r2SCAN+D3(BJ) run on ReSSe (space group Pm), on the lattice of WSSe finished: density of electronic states g(E) within roughly 0.4 eV on either side of the Fermi level = 0.417 states/eV per atom
r2SCAN run on Sc5Fe2Te2 (space group Cmcm) finished: maximum sphere-projected spin moment = 2.12 Bohr magnetons
r2SCAN run on zircon-type HoVO₄, (101) surface, Ho termination above 2 O, from the bulk band edges (remark: 4f levels left out) finished: surface ionisation energy = 6.12 eV
r2SCAN run on Mg2Pd3P (space group R-3m) finished: Pd 4d PDOS at EF (states/eV/Pd atom) = 0.32, P 3p PDOS at EF (states/eV/P atom) = 0.49
r2SCAN run on EuSnF7 (space group P21), at 300 K finished: ω at 50% κph accumulation = 72 cm-1, ω at 90% κph accumulation = 398 cm-1
r2SCAN + SOC run on C₄H₁₀Cl₄HfSe₂ (space group P2₁, No. 4) finished: energy separation of the spin-split valence bands = 1 meV, CB spin splitting = 22 meV, CB spin-splitting coefficient α = 0.13 eV Å
r2SCAN run on GdAlH₆ (space group R-3m, No. 166) finished: energy separation to the next valence band of the same spin = 0.00 eV
r2SCAN+rVV10 run on CaHfSb2 (space group R3m) finished: ε2^inter(3 eV) = 9.9, ε2^inter(5 eV) = 8.7
r2SCAN run on BaPbSi₂O₆ (space group Cmcm, No. 63), paired Ba-on-Pb and Pb-on-Ba antisites, charge: 0 finished: formation energy of a close antisite pair = 1.16 eV
r2SCAN run on MgNiIn₃ (space group P2₁/m, No. 11) finished: unscreened plasma frequency = 4.98 eV, RMS Fermi velocity = 7.63 ×10⁵ m/s, electrical resistivity times electron MFP = 16.1 ×10⁻¹⁶ Ω m², ωp,min = 4.19 eV, largest principal plasma frequency = 5.86 eV, ρ × λ (best axis) = 11.6 ×10⁻¹⁶ Ω m²
r2SCAN run on Sc₂Ir₅B₄ (space group Fmmm, No. 69) finished: ρλ along the worst axis = 24.7 ×10⁻¹⁶ Ω m²
r2SCAN+rVV10 with HSE06 band edges run on Au(111)–MgAl₂O₄(001) (spinel type) interface finished: φBn = 3.93 eV
HSE06 run on Sr₂GeO₄ (space group P2₁/c, No. 14), N_{O}, Wyck. 4e, frac. coords [0.28, 0.52, 0.06] finished: ZPL (h⁺ capture at q = -1) = 3.03 eV, E_rel (h⁺ capture at q = -1) = 1.21 eV, ⟨ħω⟩ (h⁺ capture, initial q = -1) = 53 meV, lower bound on the Huang–Rhys factor S for hole capture in charge state -1 = 22.7, classical hole capture barrier (q = -1) = 0.68 eV, vertical emission energy for radiative hole capture by the -1 state = 1.81 eV
r2SCAN run on Sc₃Mg₃In₂ (space group Pm, No. 6) finished: shear modulus = 28.3 GPa, elastic modulus = 73.2 GPa, ν = 0.29, mass density = 4.08 g/cm^3, B = 59.3 GPa, AU = 3.2
r2SCAN run on Ti₂NbIr (space group P4₂/mmc, No. 131) finished: ε2^inter(3 eV) = 14, ε2^inter(5 eV) = 11
r2SCAN+rVV10 with HSE06 band edges run on RhF₃(10-14) (R-3c)/CdS(110) (F-43m) heterojunction finished: valence band step from CdS to RhF₃ = -0.93 eV, conduction band step from CdS to RhF₃ = 0.16 eV
r2SCAN run on Y₄Ti₃SnO₁₄ (space group R-3m, No. 166) finished: volume per atom = 12.0 Å³/atom
PET-MAD-S 1.6 (machine-learned potential) run on Ti₆SiSn₂ (space group P-62m, No. 189) finished: volume per atom = 17.9 Å³/atom
r2SCAN+U run on Cu₂NiWO₅ (space group P-1, No. 2) finished: mass density = 6.75 g/cm^3, decomposition energy (negative if stable) = 53 meV/atom
r2SCAN run on PtNi4 (space group I4/m), -1.5% uniaxial strain along [110] finished: density of electronic states g(E) within roughly 0.2 eV on either side of the Fermi level = 1.152 states/eV per atom, spin polarization ratio near the Fermi energy = -73.72 %, maximum site-projected spin moment = 0.833 Bohr magnetons, elastic strain energy = 1.804 meV/atom, stress along the uniaxial loading direction (positive for tension) = -3.377 GPa
HSE06 run on monoclinic HfO2 (space group P21/c), Y on Hf's site next to Zr on Hf's site finished: trap level Et − Ev (0/+) = 0.22 eV, trap depth Ec − Et (0/+) = 5.46 eV, trap level Et − Ev (−/0) = 0.46 eV, trap depth Ec − Et (−/0) = 5.23 eV
evGW0@r2SCAN run on Cd₃BeSeTe₃ (space group P3m1, No. 156) finished: calculated smallest direct gap = 1.722 eV
r2SCAN run on ordered CsBaAs₀.₅Sb₀.₅ (space group P4mm, No. 99), under an applied pressure of 1 GPa finished: a = 5.702 Å, lattice parameter c = 8.563 Å, mass density = 4.396 g/cm^3, mean nearest-neighbor separation = 3.406 Å, minimum first-shell distance around Cs = 3.594 Å, longest Cs–X distance (X = first-shell neighbor) = 3.612 Å
r2SCAN run on tetragonal Sr₂MgWO₆ finished: Frohlich parameter (hole) = 4.9, Fröhlich coupling constant αe = 3.6
r2SCAN run on Ga₇CoN₈ (space group P4/mmm, No. 123), dopants far apart (remark: doubtful: the run may have ended in a false, metastable or unconverged electronic or spin state) finished: net spin magnetization integrated over the cell = 4.007 Bohr magnetons, maximum site-projected spin moment = 1.945 Bohr magnetons, defect–defect interaction energy (negative if attractive) = 1.058 eV
HSE06 run on tetragonal SrTiO₃, interstitial molybdenum (Moᵢ) diffusion, 6+ charge state (remark: In r2SCAN a form with the displaced host atom further from the guest, or the host further rearranged, lies up to 0.1 eV below the lowest compact form) finished: E_mig for 3D diffusion = 3.20 eV
r2SCAN with HSE06 band edges run on Cu₂TiSe₃ (space group C2/m, No. 12), Mg_{Cu}, most favourable growth environment for this defect, position 4i, (x, y, z) = (0.04, 0, 0.16) (remark: further charges may be stable) finished: E_form at the VBM (q = +1) = 0.51 eV, E_form at the VBM (q = 0) = 1.25 eV
r2SCAN run on Ac₂P₃N₇ (space group C2/c, No. 15) finished: shortest P–N distance = 1.57 Å, shortest Ac–N distance = 2.55 Å
r2SCAN run on La₂Pt₂Sn (space group P4/mbm, No. 127) finished: shear modulus = 32.1 GPa, elastic modulus = 86.2 GPa, ν = 0.34, mass density = 10.6 g/cm^3, B = 91.6 GPa, AU = 0.36
r2SCAN with HSE06 band edges run on InCuSeS (space group Cc), substitutional Tb impurity at the In site, in the growth that favours it most finished: defect formation energy E^f for a mid-gap Fermi level = 1.17 eV
r2SCAN+rVV10 run on Au(110) (Fm-3m)/Cr₅B₃(112) (I4/mcm) interface finished: ideal work of separation = 3.48 J/m^2, shortest film–substrate distance = 2.13 Å, contact potential difference Φ(Au) − Φ(Cr₅B₃) = 0.01 eV
r2SCAN run on TaIrCu₄ (space group F-43m, No. 216) finished: density of electronic states g(E) within roughly 0.2 eV on either side of the Fermi level = 0.208 states/eV per atom